First-principles data

Calculations on tetragonal Ag2CuPTe4 in I-4 with PET-MAD-S 1.6 (machine-learned potential) yield a volume of the conventional unit cell (16 atoms) of 459.8 Å³.
With PBEsol, we obtain for orthorhombic Pb2SbVO6 in Pmm2 a volume of the conventional unit cell of 132.3 Å³ and a number of formula units Z of 1.
With WC, we obtain for hexagonal SrPd5 in P6/mmm a volume of the conventional unit cell of 108.7 Å³, a number of formula units Z of 1 and a volume per atom of 18.12 Å³.
With r²SCAN+D4, we obtain for monoclinic BiSc2Se3I3 in P2_1/m a volume of the conventional unit cell (Z = 2) of 603.9 Å³.
Calculations on triclinic C3H10Cl2N2O4 in P-1 with r²SCAN+rVV10 yield a volume of the conventional unit cell (42 atoms) of 394.8 Å³.
With PET-MAD-S 1.6 (machine-learned potential), we obtain for rhombohedral Cu3AgIn4Te8 in R3m a volume of the conventional unit cell (hexagonal axes, Z = 3) of 1488 Å³.
With r²SCAN+rVV10, we obtain for triclinic RbAu2IBr6 in P1 a volume of the conventional unit cell (10 atoms) of 336.9 Å³.
With LDA, we obtain for hexagonal CaCd2 in P6/mmm a volume of the conventional unit cell (Z = 1) of 71.90 Å³ and a volume per atom of 23.97 Å³.
Calculations on Al9Ni4Pt2 in R3 with HSE12 yield a volume of the conventional unit cell (hexagonal axes) of 644.1 Å³ and a number of formula units Z of 3.
Calculations on orthorhombic BaCaZr2O6 in Imm2 with rigid-ion Morse (force field) yield a volume of the conventional unit cell (20 atoms) of 280.7 Å³.
With EAM (force field), we obtain for trigonal Ti2TaW3 in P3m1 a volume of the conventional unit cell of 101.6 Å³ and a number of atoms in the cell of 6.
Calculations on wurtzite InP in P63mc with Vashishta (force field) yield a volume of the conventional unit cell (Z = 2) of 103.4 Å³.
Calculations on tetragonal AgBaSeF in P4/nmm with r2SCAN yield a volume of the conventional unit cell of 179.8 Å³ and a number of atoms in the cell of 8.
With PBE, we obtain for SrCd2Sb2 in P-3m1 a volume of the conventional unit cell of 156.6 Å³, a number of formula units Z of 1 and a volume per atom of 31.31 Å³.
With PET-OMat-S (machine-learned potential), we obtain for trigonal AuCu2 in P-3m1 a volume of the conventional unit cell (Z = 1) of 42.67 Å³ and a volume per atom of 14.22 Å³.
With r2SCAN, we obtain for Nb3W4 in R-3m a volume of the conventional unit cell (hexagonal axes) of 349.5 Å³ and a number of atoms in the cell of 21.
Calculations on monoclinic ScNbO4 in C2/c with SCAN+rVV10 yield a volume of the conventional unit cell (Z = 4) of 260.9 Å³.
With SevenNet-l3i5 (machine-learned potential), we obtain for hexagonal Sr2Ni5Cd5 in P-6m2 a volume of the conventional unit cell (Z = 1) of 240.4 Å³.
With r²SCAN+rVV10, we obtain for RbBa2PuBr8 in Pmmm a volume of the conventional unit cell of 431.3 Å³, a number of formula units Z of 1 and a volume per atom of 35.94 Å³.
With MACE-MPA-0 (machine-learned potential), we obtain for orthorhombic W3Cu2Al4 in C222 a volume of the conventional unit cell (Z = 2) of 261.0 Å³ and a volume per atom of 14.50 Å³.
Calculations on ScGaN2 in P3m1 with LDA yield a volume of the conventional unit cell of 50.03 Å³, a number of atoms in the cell of 4 and a volume per atom of 12.51 Å³.
With r2SCAN, we obtain for MoReGa5Ge in Cmmm a volume of the conventional unit cell (32 atoms) of 601.0 Å³.
Calculations on NiAs-type BaO in P63/mmc with r2SCAN yield a volume of the conventional unit cell (4 atoms) of 82.16 Å³ and a volume per atom of 20.54 Å³.
Calculations on SnSiO4 in P21/c with rigid-ion Morse (force field) yield a volume of the conventional unit cell of 120.8 Å³ and a number of formula units Z of 2.